compound, space group, functional, result
Zn4SnSiO8, "P2/m, No. 10", DFT-PBE, cell volume (14 atoms) 149.7 Å³; volume per atom 10.69 Å³
Ir2Ni3, "I4/mmm, No. 139", revTPSS, unit cell volume 119.1 Å³; number of atoms in the cell 10; volume per atom 11.91 Å³
Bi2O3(SeO4), "P21, No. 4", DFT-r2SCAN, volume of the conventional unit cell 582.8 Å³; number of atoms in the cell 40
GeVCSn, "R3m, No. 160", rev-vdW-DF2, volume of the conventional unit cell (hexagonal axes) 214.9 Å³; number of atoms in the cell 12
CuAl4, I4/m, MACE-MPA-0 (machine-learned potential), unit-cell volume (10 atoms) 153.8 Å³
ZrIrAl, "P63/mmc, No. 194", rev-vdW-DF2, conventional cell volume 104.1 Å³; number of atoms in the cell 6; volume per atom 17.36 Å³
PdPt2Zn, "Cmmm, No. 65", DFT-r2SCAN, unit cell volume (Z = 2) 117.3 Å³
GeSb2S4, "R-3m, No. 166", rVV10, "cell volume V (hexagonal axes, 21 atoms) 490.8 Å³"
Ag2HgSiSe3S, "P1, No. 1", DFT-r2SCAN, volume of the unit cell (8 atoms) 197.1 Å³
Ca2Cu4GaSn3, P-4m2, DFT-r2SCAN, cell volume 200.1 Å³; number of atoms in the cell 10; volume per atom 20.01 Å³
Th2SnH4, "I4/mcm, No. 140", DFT-r2SCAN, cell volume (28 atoms) 398.2 Å³; volume per atom 14.22 Å³
AuMg5, "P-62m, No. 189", HISS+SOC, unit-cell volume (Z = 1) 120.0 Å³
RbLaO2, "P63/mmc, No. 194", DFT-r2SCAN, conventional cell volume 158.0 Å³; number of formula units Z 2; volume per atom 19.75 Å³
HfOCl2, "Immm, No. 71", r²SCAN+rVV10, conventional cell volume 172.2 Å³; number of formula units Z 2
GaTiSe3, "P21/m, No. 11", r²SCAN+rVV10, cell volume (10 atoms) 235.0 Å³
BaBi3, "Pm-3m, No. 221", PW91, volume of the conventional unit cell (4 atoms) 139.1 Å³; volume per atom 34.77 Å³
InGa5P3As3, "Cm, No. 8", DFT-PBEsol, unit cell volume 532.6 Å³; number of atoms in the cell 24
InGaN2, "R3m, No. 160", DFT-PBEsol, "cell volume (hexagonal axes, 24 atoms) 321.6 Å³"
Cs2TeSe4, Cmcm, r²SCAN+rVV10, unit cell volume 977.8 Å³; number of atoms in the cell 28
ZnO, P42/mnm, revPBE+D3(BJ), conventional cell volume 101.1 Å³; number of formula units Z 4
VW3CN3, Pmm2, DFT-PBEsol, unit cell volume (Z = 1) 77.72 Å³; volume per atom 9.715 Å³
PdTe2, Fd-3m, DFT-r2SCAN, unit cell volume (Z = 16) 1373 Å³
Li2Ag8Pb5Mg5S20, I-4, DFT-r2SCAN, cell volume V 1942 Å³; number of formula units Z 2
Ca2TiO4, "P42/ncm, No. 138", DFT-r2SCAN, unit cell volume 346.9 Å³; number of atoms in the cell 28
HgZn3Se4, "R3m, No. 160", PET-OMat-S (machine-learned potential), volume of the conventional unit cell (hexagonal axes) 607.4 Å³; number of formula units Z 3
C4H14Cl4HgN2, "P21/c, No. 14", r²SCAN+rVV10, cell volume (Z = 2) 536.5 Å³
BaIn2, "Fd-3m, No. 227", DFT-PBEsol, unit-cell volume 714.0 Å³; number of formula units Z 8
Cr3Mo3Si2, "R-3, No. 148", BLYP, unit-cell volume (hexagonal axes) 658.7 Å³; number of atoms in the cell 48; volume per atom 13.72 Å³
Rb2HfO3, "Cmcm, No. 63", r²SCAN0, conventional cell volume (Z = 4) 459.1 Å³; volume per atom 19.13 Å³
Cs2NaAlCl6, Fm-3m, vdW-DF2, cell volume V 1151 Å³; number of atoms in the cell 40
Cu6SbAsSe8, "Amm2, No. 38", DFT-PBEsol, volume of the conventional unit cell (Z = 2) 692.2 Å³; volume per atom 21.63 Å³
Al2TaNbO8, "Cm, No. 8", DFT-PBE, conventional cell volume 289.5 Å³; number of atoms in the cell 24